DFT results

Calculations on PrNi₂Bi₂ (space group P4/nmm) with r2SCAN yield a formation enthalpy of -0.37 eV atom⁻¹.
With r²SCAN+rVV10, we obtain for BaCoGa (space group P21/m) a formation enthalpy of -0.16 eV atom⁻¹.
With PBEsol, we obtain for Pb₄GeS₄Se (space group R3m) a formation enthalpy of -0.49 eV atom⁻¹.
With r2SCAN, we obtain for Hf₂C (space group Fd3̄m) a formation enthalpy of -0.83 eV atom⁻¹.